DFT results

When Y2CoAl4Ge2 (I4/mmm) is calculated with r²SCAN, the 450 nm reflectance is 44 %, the 550 nm reflectance is 43 %, the 633 nm reflectance is 47 % and the 650 nm reflectance is 47 %.

When Ca3CuZn intermetallic (C2/m) is calculated with r²SCAN, the 450 nm reflectance is 55 %, the 550 nm reflectance is 71 %, the 633 nm reflectance is 77 % and the 650 nm reflectance is 78 %.

When strontium yttrium sulfide (Sr3YS4) (Cmmm) is calculated with r²SCAN+rVV10, the 450 nm reflectance is 10 %, the 550 nm reflectance is 6 %, the 633 nm reflectance is 3 % and the 650 nm reflectance is 3 %.

When HfZrP2S2 (Imm2) is calculated with r²SCAN, the 450 nm reflectance is 43 %, the 550 nm reflectance is 37 %, the 633 nm reflectance is 33 % and the 650 nm reflectance is 32 %.

When Heusler Ru2TaAl is calculated with r²SCAN, the 450 nm reflectance is 53 %, the 550 nm reflectance is 51 %, the 633 nm reflectance is 51 % and the 650 nm reflectance is 51 %.

When BaScMgPt2 intermetallic (I-4m2) is calculated with r²SCAN, the 450 nm reflectance is 41 %, the 550 nm reflectance is 42 %, the 633 nm reflectance is 54 % and the 650 nm reflectance is 54 %.

We ran r²SCAN+rVV10 on BaAgAs (P-6m2) and found that its 450 nm reflectance is 37 %, its 550 nm reflectance is 52 %, its 633 nm reflectance is 43 % and its 650 nm reflectance is 42 %.

When ordered Mg0.5Zn1.5Ag (C2/m) is calculated with r²SCAN, the 450 nm reflectance is 76 %, the 550 nm reflectance is 75 %, the 633 nm reflectance is 76 % and the 650 nm reflectance is 76 %.

When NbVNi2 (P4/mmm) is calculated with r²SCAN, the 450 nm reflectance is 53 %, the 550 nm reflectance is 57 %, the 633 nm reflectance is 61 % and the 650 nm reflectance is 63 %.

When Y5Mg4Ga intermetallic (P4/mmm) is calculated with r²SCAN, the 450 nm reflectance is 53 %, the 550 nm reflectance is 52 %, the 633 nm reflectance is 53 % and the 650 nm reflectance is 54 %.

We ran r²SCAN on HfTcCoSn intermetallic (F-43m) and found that its 450 nm reflectance is 42 %, its 550 nm reflectance is 48 %, its 633 nm reflectance is 53 % and its 650 nm reflectance is 52 %.

When Mg5Pd6Al (Immm) is calculated with r²SCAN, the 450 nm reflectance is 47 %, the 550 nm reflectance is 61 %, the 633 nm reflectance is 71 % and the 650 nm reflectance is 74 %.

When L12 LaTl3 (Pm-3m) is calculated with r²SCAN, the 450 nm reflectance is 57 %, the 550 nm reflectance is 74 %, the 633 nm reflectance is 77 % and the 650 nm reflectance is 76 %.

We ran r²SCAN on La5CuGa4 intermetallic (P4/mmm) and found that its 450 nm reflectance is 60 %, its 550 nm reflectance is 64 %, its 633 nm reflectance is 61 % and its 650 nm reflectance is 61 %.

When NaPtCd2 (Fm-3m) is calculated with r²SCAN, the 450 nm reflectance is 48 %, the 550 nm reflectance is 64 %, the 633 nm reflectance is 78 % and the 650 nm reflectance is 80 %.

When actinium silver oxide (Ac4AgO7) (C2/m) is calculated with r²SCAN, the 450 nm reflectance is 12 %, the 550 nm reflectance is 14 %, the 633 nm reflectance is 12 % and the 650 nm reflectance is 12 %.

We ran r²SCAN on ordered Ba0.25Sr0.75Mg (P4/mmm) and found that its 450 nm reflectance is 56 %, its 550 nm reflectance is 60 %, its 633 nm reflectance is 53 % and its 650 nm reflectance is 52 %.

We ran r²SCAN on Mg2Zn2In3 intermetallic (Cmmm) and found that its 450 nm reflectance is 83 %, its 550 nm reflectance is 84 %, its 633 nm reflectance is 83 % and its 650 nm reflectance is 83 %.

We ran r²SCAN on yttrium tin carbide (Y2SnC) (R-3m) and found that its 450 nm reflectance is 43 %, its 550 nm reflectance is 49 %, its 633 nm reflectance is 50 % and its 650 nm reflectance is 51 %.

When Ti2Pd5Cu intermetallic (I4/mmm) is calculated with r²SCAN, the 450 nm reflectance is 61 %, the 550 nm reflectance is 64 %, the 633 nm reflectance is 66 % and the 650 nm reflectance is 66 %.

We ran r²SCAN on CaPt2Zn3 (P6/mmm) and found that its 450 nm reflectance is 45 %, its 550 nm reflectance is 60 %, its 633 nm reflectance is 75 % and its 650 nm reflectance is 75 %.

We ran r²SCAN on ZnIn5Ga4 (C2/m) and found that its 450 nm reflectance is 90 %, its 550 nm reflectance is 91 %, its 633 nm reflectance is 90 % and its 650 nm reflectance is 90 %.

We ran r²SCAN on Mg8Pd2In3 intermetallic (Cmmm) and found that its 450 nm reflectance is 70 %, its 550 nm reflectance is 73 %, its 633 nm reflectance is 76 % and its 650 nm reflectance is 75 %.

When ordered Ta0.5Nb0.5 (P21/m) is calculated with r²SCAN, the 450 nm reflectance is 49 %, the 550 nm reflectance is 45 %, the 633 nm reflectance is 50 % and the 650 nm reflectance is 54 %.